formula, theory, ideal work of separation [J m⁻²], shortest nearest-neighbour distance across the interface [angstrom], interfacial dipole shift [eV]
"ZnSe (110)/K2Te (111) junction, fit 2", r²SCAN+rVV10, 0.168, 3.29, 0.495
Ag2GeO3 (010)/MgSb2O6 (101) junction, r²SCAN+rVV10, 1.84, 1.79, -0.0946